First-principles data

Compound & Space group & Theory & Remark & Result \\
\hline
Sm$_{2}$ZnSi & P4/mmm, no. 123 & PBEsol & another spin order may be lower & net moment 11.64 μB/formula unit \\
NaMoO2 & R-3m & r2SCAN+U & - & magnetic moment per formula unit 0.00 μB \\
CoCuAl$_{2}$ & P4/mmm, no. 123 & PBEsol & - & magnetic moment per formula unit 0.41 μB \\
MoTeS4 & P2/m & PBEsol+SOC & another spin order may be lower & net magnetic moment per f.u. 1.96 Bohr magnetons \\
BaCa3Mn4F16 & Cm & PBE+U & - & net magnetic moment 0.00 μB/formula unit \\
Re$_{2}$FeNi$_{12}$Ir$_{8}$B$_{6}$ & Fm-3m, no. 225 & r²SCAN & - & magnetic moment 9.65 μB/formula unit \\
NbNi$_{2}$Si$_{2}$ & I4/mmm, no. 139 & r2SCAN+rVV10 & - & net magnetic moment 0.00 μB/formula unit \\
RuTe2 & Pa-3 & r²SCAN & - & total spin moment 0.00 μB/formula unit \\
BaPtAs & P-6m2 & r²SCAN & - & total magnetic moment 0.00 μB/formula unit \\
CaCoNbO5 & C2/c & r²SCAN & - & net moment per formula unit 0.00 μB \\
MgMnFeCl$_{6}$ & Pnn2, no. 34 & r2SCAN+U & the magnetic order is undecided & total magnetic moment per formula unit 0.00 μB \\
MnCoIrSi & C2 & r²SCAN & - & total spin moment per formula unit 0.00 μB \\
NaInPaCl$_{6}$ & P-31c, no. 163 & r2SCAN+rVV10 & - & magnetic moment per formula unit 1.00 μB \\
DyY & P-6m2, no. 187 & LDA (VWN) & another spin order may be lower & net moment 4.68 μB/formula unit \\
TaFe$_{4}$Al$_{3}$ & P4/mmm, no. 123 & r²SCAN & other calculations of this phase find no net moment & net magnetic moment 4.38 μB/formula unit \\
CoPb$_{2}$ & C2/m, no. 12 & PBEsol & another spin order may be lower & net moment per formula unit 0.98 μB \\
Zn2MoSiN4 & Pm & r²SCAN & - & magnetic moment 0.00 μB/formula unit \\
AgAu$_{3}$S$_{2}$ & R-3m, no. 166 & r²SCAN & - & net magnetic moment 0.00 μB/formula unit \\
Zr5Pt3Sn & P63/mcm & PBE & - & magnetic moment 0.00 μB/formula unit \\
Lu$_{4}$Ta$_{2}$O$_{11}$ & C2/m, no. 12 & PBE & - & net moment per formula unit 0.00 μB \\
Cr$_{4}$PdGaS$_{8}$ & F-43m, no. 216 & PBEsol & another spin order may be lower & magnetic moment per formula unit 10.9 μB \\
Os2TaAl & P4/mmm & r²SCAN & - & total magnetic moment 0.00 μB/formula unit \\
Pr$_{2}$Mo$_{2}$Si$_{4}$C & Cmmm, no. 65 & PBE & 4f moments left out & total magnetization 0.00 μB per formula unit \\
RuPtSb$_{6}$ & C2/m, no. 12 & r2SCAN+rVV10 & - & magnetic moment per formula unit 0.00 μB \\